DFT results

BiMgVO5 (P21/c, monoclinic), at 300 kelvin | DFT-r2SCAN | κph 2.9 W/m-K | isotopically pure κph 2.9 W/m-K | lattice thermal conductivity at a grain size of 100 nm 2.0 W/m-K | lattice thermal diffusivity αL 1.3 mm²/s | isochoric heat capacity per unit volume 2.25 MJ/(m³ K) | heat-capacity-weighted anharmonic linewidth (% of frequency) 2.9
amorphous aluminum lanthanum barium oxynitride (Al0.71La0.15Ba0.14O0.838N0.394) | r2SCAN+rVV10 (remark: a learned potential made the glass; this method failed its lab check; its conductivities tend to be low) | diffuson thermal conductivity (Allen-Feldman) at 300 K 0.802 W/m-K | α(300 K) 0.387 mm²/s
LiTaOF4 (P4/n, tetragonal) | r2SCANh | ε(0) 8
Ir3In2S2 (R-3m, rhombohedral) | DFT-r2SCAN | Ir 5d PDOS at EF (states/eV/Ir atom) 0.72 | In 5s PDOS at EF (states/eV/In atom) 0.17 | In 5p PDOS at EF (states/eV/In atom) 0.37 | S 3p PDOS at EF (states/eV/S atom) 0.18
interface of Mg0.25Cd0.75Se with Mg0.4375Zn0.5625Se, strained to InP (110) | HSE06 + SOC | conduction band discontinuity ΔEc (positive if higher in Mg0.4375Zn0.5625Se) 0.515 eV | valence band discontinuity ΔEv (positive if higher in Mg0.25Cd0.75Se) 0.246 eV | calculated energy gap of Mg0.25Cd0.75Se 1.802 eV | calculated energy gap of Mg0.4375Zn0.5625Se 2.563 eV
LuCo3 (R-3m, rhombohedral) | DFT-r2SCAN | ⟨q_Bader⟩(Lu) 1.49 e | ⟨q_Bader⟩(Co) -0.50 e
MnPd2O6 (P-31m, trigonal) | r2SCAN+rVV10 | electron eff. mass (ab plane) 0.67 m_0 | effective electron mass in the c direction 1.3 m_0
InV3O9 (C2/c, monoclinic), electron carriers | HSE06 + SOC | Seebeck coefficient (1e+18 cm⁻³ doping, 300 K) -665 uV/K | Seebeck coefficient (1e+19 cm⁻³ doping, 300 K) -467 uV/K | Seebeck coefficient (1e+20 cm⁻³ doping, 300 K) -271 uV/K | Seebeck coefficient (1e+21 cm⁻³ doping, 300 K) -87 uV/K
MgZn7O8 (Cm, monoclinic), interstitial Mg (Mg_i) | DFT-HSE06 (remark: further charges may be stable) | transition level ε(+/2+) measured from the VBM 2.64 eV | transition level ε(+/2+) measured down from the CBM 0.18 eV | transition level ε(0/+) measured from the VBM 2.77 eV | transition level ε(0/+) measured down from the CBM 0.04 eV
Pt2Si (P31m, trigonal), substitutional W on the Pt site (WPt) (4-fold site), on 1 of 18 sublattice sites | SevenNet-l3i5 (machine-learned potential) | substitutional energy 1.3 eV
NaCa2InF8 (Pmmm, orthorhombic) | r2SCAN shifted to the HSE06 gap | refractive index for 589 nm light polarised parallel to the a-axis 1.47 | real part of the refractive index for E ∥ b at 589 nm 1.48 | refractive index at 589 nm for light polarized along c 1.49
GeAs2O5 (Pbcn, orthorhombic), (110) surface plane | DFT-r2SCAN | specific surface energy 0.2 J/m2